DFT results

Sr3La3MgTe8 (No. 166) was studied in r²SCAN+rVV10, where its unscreened plasma energy of free electrons equals 2.02 eV, its lowest plasmon equals 0.76 eV, its width of clear window above plasmon equals 0.73 eV, its sunlight absorbed by an opaque piece equals 78 %, its daylight through a 10 nm film equals 81 % and its width of hyperbolic range equals 0.00 eV. Within OFR2, LaPdZn2Al (No. 44) is found to have a theoretical band gap of 0.00 eV. P-type carriers in beta-indium monoselenide was studied in HSE06 + SOC, where its Seebeck coefficient at 600 K (doping 1e+18 per cm³) equals 516 μV/K, its Seebeck coefficient at 600 K (doping 1e+19 per cm³) equals 320 μV/K and its Seebeck coefficient at 600 K (doping 1e+20 per cm³) equals 139 μV/K. the (NH4)2KSiF7 (011) surface (No. 19) was studied in r²SCAN, where its surface ionization energy equals 8.29 eV. RaCuFeCmO5 (No. 99) was studied in r²SCAN+U, where its hole mass (in the ab plane) equals 2.1 m_e and its hole mass (along c) equals 38 m_e. Sc2Rh5SnSi2 (No. 127) was studied in r²SCAN, where its mean Bader charge (Sc) equals 1.69 e, its mean Bader charge (Rh) equals -1.03 e, its mean Bader charge (Sn) equals 0.49 e and its mean Bader charge (Si) equals 0.64 e. Within r²SCAN+rVV10, an orthorhombic AlO2H(100)/tetragonal SnO2(110) stack is found to have a work of separation of 0.892 J/m², a shortest distance across of 1.51 Å and an interface dipole of -1.37 eV. Within r²SCAN+rVV10, Cu2HgSiTe2Se2 (No. 5) is found to have a bulk over shear modulus of 2.58, a longitudinal sound speed of 3.84 km/s, a transverse sound speed of 1.94 km/s, a mean sound speed of 2.18 km/s, a Debye temperature of 222 K and a minimum lattice thermal conductivity of 0.51 W/(m K). La6AlInC2 (No. 225) was studied in SevenNet-0 (machine-learned potential), where its elastic Debye temperature equals 204.7 K. Within r²SCAN, Ca2Au4Al3Ge (No. 115) is found to have an interband ε2 (0.5 eV) of 75, an interband ε2 (0.75 eV) of 69, an interband ε2 (1 eV) of 43, an interband ε2 (1.25 eV) of 29, an interband ε2 (1.5 eV) of 24 and an interband ε2 (2 eV) of 13. Within r²SCAN and HSE06, SrCu3O4 (Cmmm) is found to have a strongest infrared line of 539 cm-1, a strongest infrared line's intensity of 1729 km/mol, a total infrared intensity of 4211 km/mol and a highest polar longitudinal frequency of 679 cm-1. Hf4InGaC2 (No. 187) was studied in r²SCAN, where its electrons per atom (filled shells, Ga 4s) equals 1.2, its band centre from the Fermi level (filled shells, Ga 4s) equals -5.88 eV, its electrons per atom (filled shells, Ga 4p) equals 2.2, its band centre from the Fermi level (filled shells, Ga 4p) equals -2.16 eV, its electrons per atom (filled shells, C 2p) equals 3.3 and its band centre from the Fermi level (filled shells, C 2p) equals -3.57 eV.